First-principles data

BaAu2O4(110)/WSe2(0001) heterojunction / r2SCAN+rVV10 with HSE06 band edges / valence band offset (BaAu2O4 relative to WSe2): -0.280 eV / conduction band offset (BaAu2O4 relative to WSe2): 1.31 eV
Si(110)/Cu2GeSe3(010) heterojunction / r2SCAN+rVV10 with HSE06 band edges / valence band offset (Si relative to Cu2GeSe3): -0.412 eV / conduction band offset (Si relative to Cu2GeSe3): 0.220 eV